GeNbS₃ (Pnma) was studied in r2SCAN+rVV10, where its quadrupole coupling size (Nb) equals 38.2 MHz and its highest NQR line (Nb) equals 5.95 MHz.

Within r2SCAN+rVV10 with HSE06 band edges, P63/mmc Ti2InN(0001) on P63/mmc Al5C3N(0001) (remark: this method failed a lab check: a barrier's change between two metals on one substrate) is found to have an electron barrier of 0.26 eV and a hole barrier of 2.04 eV.

CdPb₂O₂At₂ (C2/m) was studied in HSE06, where its calculated band gap equals 2.57 eV.

Mn₅B₂As (I4/mcm) was studied in r²SCAN, where its states at the Fermi level equals 0.61 per eV per atom.

Within r²SCAN, LaAg₂InF₈ (P2/m) is found to have a field gradient Vzz (Ag) of -3.60 ×10²¹ V/m², a field gradient's asymmetry (Ag) of 0.38, a field gradient Vzz (La) of 5.23 ×10²¹ V/m², a field gradient's asymmetry (La) of 0.62, a quadrupole coupling size (La) of 26.0 MHz and a highest NQR line (La) of 5.35 MHz.

Y3Au4Si4 (Immm) was studied in r²SCAN, where its wavelength (dip in reflectance) equals 470 nm and its reflectance (dip in reflectance) equals 39 %.

Within r2SCAN+rVV10, In₄Se₃ (Pnnm) is found to have an energy above hull of 9 meV/atom, a cohesive energy of 3.22 eV/atom and a density of 5.96 g/cm³.

Ca₃Sn₂S₇ (P6₃) was studied in r2SCAN+rVV10, where its rms displacement along one axis at 0 K (Ca) equals 0.055 Å, its rms displacement along one axis at 0 K (Sn) equals 0.040 Å and its rms displacement along one axis at 0 K (S) equals 0.055 Å.

U₄CoGa₁₂ (Im-3m) was studied in r²SCAN, where its vibrational free energy (50 K) equals 25 meV/atom, its vibrational free energy (100 K) equals 21 meV/atom, its vibrational free energy (200 K) equals -1 meV/atom, its vibrational free energy (298 K) equals -34 meV/atom, its vibrational free energy (600 K) equals -179 meV/atom and its vibrational free energy (1000 K) equals -431 meV/atom.

Within r²SCAN, Y₃Rh₂Ga₄ (C2/m) is found to have an elastic constant (C46) of -4.9 GPa.

an AgNb₀.₂₅Sb₀.₇₅O₃/LaAl₀.₇₅Sc₀.₂₅O₃ heterostructure (substrate: SrTiO₃(001)) was studied in a dielectric-dependent hybrid + SOC, where its hole barrier from the first layer into the second equals 0.339 eV, its calculated first layer's gap equals 2.290 eV and its calculated second layer's gap equals 6.115 eV.

Within r2SCAN+U, Mg2VO2(BO3) (Pbam) is found to have an elastic constant (C11) of 345 GPa, an elastic constant (C12) of 110 GPa, an elastic constant (C13) of 79.9 GPa, an elastic constant (C22) of 376 GPa, an elastic constant (C23) of 66.2 GPa and an elastic constant (C33) of 313 GPa.

BiO2 (C2/c) (-3% biaxial strain in the (100) plane) was studied in GGA-PBEsol, where its calculated smallest direct gap equals 1.260 eV. Experiment gives unstrained BiO2 (monoclinic, C2/c) an optical gap of 2.0 eV (powder, UV-Vis diffuse reflectance).

Within r²SCAN, Fe5Pd6Cu (Immm) is found to have a plasma frequency of 5.60 eV, a rms Fermi velocity of 5.89 ×10⁵ m/s, a resistivity times mean free path of 13.0 ×10⁻¹⁶ Ω m², a lowest plasma frequency of 5.42 eV, a highest plasma frequency of 5.84 eV and a resistivity times mean free path along best axis of 10.9 ×10⁻¹⁶ Ω m².

Ni on the In site in AgBi₂InS₅ (Cmc2₁) was studied in r2SCAN with HSE06 band edges, where its zero phonon line (hole capture at charge -2) equals 1.50 eV and its classical barrier to nonradiative capture (hole capture at charge -2) equals 0.07 eV.

a-Ge₀.₉Mg₀.₁O₁.₉ deposited on GaN was studied in dielectric-dependent PBE0 (remark: a learned potential made the glass), where its calculated insulator gap equals 6.279 eV.